Simulation summary

We ran r²SCAN on La4IrAl [F-43m] and found that its energy above hull is 4 meV/atom, its cohesive energy is 4.92 eV/atom, its states at Fermi level is 0.98 per eV per atom, its unenhanced Sommerfeld coefficient is 13.86 mJ/(mol K²), its density is 7.26 g/cm³ and its formation energy with spin-orbit coupling is -0.501 eV/atom.
We ran r²SCAN on Ca3RhPd [Fmmm] and found that its energy above hull is 50 meV/atom, its cohesive energy is 3.60 eV/atom, its states at Fermi level is 0.41 per eV per atom, its unenhanced Sommerfeld coefficient is 4.85 mJ/(mol K²) and its density is 4.54 g/cm³.
We ran r²SCAN on Ti₄AgZn₅ [P4/mmm, No. 123] and found that its energy above hull is 25 meV/atom, its cohesive energy is 3.12 eV/atom, its states at Fermi level is 0.43 per eV per atom, its unenhanced Sommerfeld coefficient is 10.0 mJ/(mol K²) and its density is 6.75 g/cm³.
We ran PBEsol+DMFT on Ni4S [P-421c] and found that its electronic heat capacity coefficient γ is 16.440 mJ/(mol K²).